First-principles data

Ti5V (P-62m) / r2SCAN+rVV10 / volume of the conventional unit cell (Z = 1) 98.98 Å³ / volume per atom 16.50 Å³
TlMnMoO6 (P312, trigonal) / r2SCAN+U / volume of the conventional unit cell (Z = 1) 111.2 Å³ / volume per atom 12.36 Å³
Mn2CrFe3O8 (R-3m, rhombohedral) / PBE+U / volume of the conventional unit cell (hexagonal axes) 480.1 Å³ / number of atoms in the cell 42
Pt15HgSi24 (P3m1, trigonal) / r²SCAN / volume of the conventional unit cell (Z = 1) 646.4 Å³ / volume per atom 16.16 Å³